* NaKCsSb (P-3m1, #164): DFT (r2SCAN) conventional cell volume 334.1 Å³, number of formula units Z 2
* CsW2As2 (I4/mmm): DFT (r2SCAN) conventional cell volume 244.6 Å³, number of formula units Z 2, volume per atom 24.46 Å³